DFT results

Calculations on LiScNiGe [F-43m] with r2SCAN+rVV10 yield a volume of the conventional unit cell of 215.4 Å³ and a number of formula units Z of 4.
With GGA-PBE, we obtain for HfMn4Al8 [I4/mmm] a volume of the conventional unit cell of 368.7 Å³ and a number of atoms in the cell of 26.
With r²SCAN, we obtain for Fe2Co5Si [Pbam] a volume of the conventional unit cell (16 atoms) of 175.7 Å³.
With r2SCAN+rVV10, we obtain for C22H20N2O8 [P-1] a volume of the conventional unit cell of 470.1 Å³, a number of atoms in the cell of 52 and a volume per atom of 9.040 Å³.
With PET-OMat-S (machine-learned potential), we obtain for HfWN<sub>2</sub> [P-6m2] a volume of the conventional unit cell (4 atoms) of 44.07 Å³.
With r2SCAN+rVV10, we obtain for V2MoO8 [Cmm2] a volume of the conventional unit cell of 283.1 Å³, a number of atoms in the cell of 22 and a volume per atom of 12.87 Å³.
With r²SCAN, we obtain for Bi2MgS4 [C2/m] a volume of the conventional unit cell of 682.9 Å³, a number of atoms in the cell of 28 and a volume per atom of 24.39 Å³.
Calculations on CoRh3P4S4 [R3] with PET-OMat-S (machine-learned potential) yield a volume of the conventional unit cell (hexagonal axes) of 531.0 Å³ and a number of formula units Z of 3.
Calculations on Cd<sub>2</sub>Zn<sub>2</sub>S<sub>3</sub>Te [P3m1] with MACE-MPA-0 (machine-learned potential) yield a volume of the conventional unit cell of 202.7 Å³, a number of formula units Z of 1 and a volume per atom of 25.34 Å³.
With r²SCAN, we obtain for HfZrGe<sub>2</sub>O<sub>8</sub> [P-1] a volume of the conventional unit cell (12 atoms) of 131.0 Å³ and a volume per atom of 10.92 Å³.
With r²SCAN, we obtain for fluorite-type CoSi<sub>2</sub> a volume of the conventional unit cell of 150.1 Å³, a number of formula units Z of 4 and a volume per atom of 12.51 Å³.
With GGA-PBEsol, we obtain for CoNiAl<sub>2</sub> [P2<sub>1</sub>] a volume of the conventional unit cell (Z = 2) of 95.04 Å³.
With r2SCANh, we obtain for RbCu<sub>2</sub>S<sub>3</sub> [C2/m] a volume of the conventional unit cell (Z = 4) of 613.0 Å³.
Calculations on orthorhombic CrB with r²SCAN yield a volume of the conventional unit cell of 65.81 Å³ and a number of atoms in the cell of 8.
With rVV10, we obtain for Hf<sub>3</sub>S<sub>3</sub>Se<sub>2</sub>Te [P3m1] a volume of the conventional unit cell (Z = 1) of 225.7 Å³.
Calculations on HfTiO4 [P-421m] with SevenNet-l3i5 (machine-learned potential) yield a volume of the conventional unit cell (12 atoms) of 140.3 Å³.
Calculations on Cd<sub>2</sub>HgTe<sub>3</sub> [I-4m2] with AM05 yield a volume of the conventional unit cell of 419.9 Å³ and a number of atoms in the cell of 12.
Calculations on Ti<sub>3</sub>VWN<sub>5</sub> [R3m] with MACE-MPA-0 (machine-learned potential) yield a volume of the conventional unit cell (hexagonal axes, Z = 3) of 284.1 Å³.
Calculations on GaNbO4 [I41md] with r2SCAN+U yield a volume of the conventional unit cell (24 atoms) of 260.9 Å³.
Calculations on AgCuIn<sub>4</sub> [I422] with GGA-PBEsol yield a volume of the conventional unit cell of 244.8 Å³, a number of formula units Z of 2 and a volume per atom of 20.40 Å³.
Calculations on Pd<sub>2</sub>NiGe<sub>4</sub> [R-3m] with r²SCAN yield a volume of the conventional unit cell (hexagonal axes) of 344.4 Å³ and a number of formula units Z of 3.
With PET-OMat-S (machine-learned potential), we obtain for TiMoMgC [P63mc] a volume of the conventional unit cell of 118.0 Å³ and a number of atoms in the cell of 8.
With r²SCAN, we obtain for SrGa<sub>2</sub>AlGe [Imm2] a volume of the conventional unit cell of 214.5 Å³, a number of atoms in the cell of 10 and a volume per atom of 21.45 Å³.
Calculations on Tl<sub>2</sub>HgF<sub>4</sub> [P4/mmm] with r²SCAN yield a volume of the conventional unit cell (7 atoms) of 151.3 Å³.
Calculations on scheelite-type YVO<sub>4</sub> with HSE yield a volume of the conventional unit cell of 281.9 Å³ and a number of formula units Z of 4.
With GGA-PBE, we obtain for CdFeCr4S8 [F-43m] (remark: not the ground state) a volume of the conventional unit cell (56 atoms) of 1056 Å³.
Calculations on YIn<sub>2</sub>Al [P4/mmm] with HSE yield a volume of the conventional unit cell of 91.06 Å³ and a number of formula units Z of 1.
With r²SCAN, we obtain for Hf<sub>5</sub>PtZn<sub>4</sub> [P4/mmm] a volume of the conventional unit cell (10 atoms) of 177.5 Å³ and a volume per atom of 17.75 Å³.
Calculations on Pb2Ge3Si3 [Amm2] with GGA-PBEsol yield a volume of the conventional unit cell (16 atoms) of 408.7 Å³.
With r²SCAN, we obtain for FeB-type ThSi a volume of the conventional unit cell (Z = 4) of 195.1 Å³ and a volume per atom of 24.39 Å³.
With HSE, we obtain for PtZnIn<sub>2</sub> [P6<sub>3</sub>/mmc] a volume of the conventional unit cell (Z = 2) of 154.4 Å³.
With r2SCAN+SOC, we obtain for ThSi<sub>2</sub> [Fm-3m] a volume of the conventional unit cell of 315.7 Å³ and a number of formula units Z of 4.